Computed values

Within HSE, neutral Cr_Si in a sheet of CrSiTe₃ (chromium silicon tritelluride) (30 atoms/cell) (remark: doubtful: the step to a band edge, which was taken from another method's bands, may not hold here) is found to have an electron affinity of 4.99 eV.